The neutral point defect Vac$_{\mathrm{S}}$ in La$_{2}$Mo$_{6}$S$_{9}$ in P$\bar{1}$, No. 2 was studied in r²SCAN, where its total magnetic moment change ΔM upon vacancy formation equals 0.00 μB.

Within r²SCAN, a neutral Pt vacancy in ErPtSi in Pnma (remark: 4f moments left out) is found to have a total magnetic moment change ΔM upon vacancy formation of 0.00 μB.

Within r2SCAN+rVV10, the neutral point defect Vac$_{\mathrm{S}}$ in Ga$_{2}$TeS$_{2}$ in I4$_{1}$md, No. 109 is found to have a total magnetic moment change ΔM upon vacancy formation of 0.00 μB.

Within r²SCAN, the neutral point defect Vac$_{\mathrm{Pt}}$ in Pt$_{5}$Ga$_{3}$ in Pmma, No. 51 is found to have a total magnetic moment change ΔM upon vacancy formation of 0.00 μB.

Within r²SCAN, the neutral point defect Vac$_{\mathrm{N}}$ in ScHfN$_{2}$ in P$\bar{3}$m1, No. 164 is found to have a total magnetic moment change ΔM upon vacancy formation of 0.00 μB.

Within r2SCAN+rVV10, a neutral Se vacancy in Sr4MgSiTe2Se in P63/mmc is found to have a total magnetic moment change ΔM upon vacancy formation of 0.00 μB.

Within r²SCAN, a neutral O vacancy in K(HF)(H2PO4) in P21/c is found to have a total magnetic moment change ΔM upon vacancy formation of 0.00 μB.

The neutral point defect Vac$_{\mathrm{O}}$ in K$_{2}$ZrGe$_{2}$O$_{7}$ in C2/c, No. 15 was studied in r²SCAN, where its total magnetic moment change ΔM upon vacancy formation equals 0.00 μB.

The neutral point defect Vac$_{\mathrm{Ag}}$ in ordered AgGaSe$_{1.5}$S$_{0.5}$ in C2, No. 5 was studied in r2SCAN+rVV10, where its total magnetic moment change ΔM upon vacancy formation equals 0.00 μB.

A neutral N vacancy in CuHf4N3 in R-3m was studied in r²SCAN, where its total magnetic moment change ΔM upon vacancy formation equals 0.00 μB.

The neutral point defect Vac$_{\mathrm{N}}$ in Ta$_{29}$AsN$_{50}$ in Amm2, No. 38 was studied in r²SCAN, where its total magnetic moment change ΔM upon vacancy formation equals 0.00 μB.

A neutral Ag vacancy in AgHg2InS4 in Cm was studied in r2SCAN+rVV10, where its total magnetic moment change ΔM upon vacancy formation equals 0.00 μB.

Within r²SCAN, the neutral point defect Vac$_{\mathrm{S}}$ in Sc$_{7}$GeS$_{5}$ in Cmcm, No. 63 is found to have a total magnetic moment change ΔM upon vacancy formation of 0.00 μB.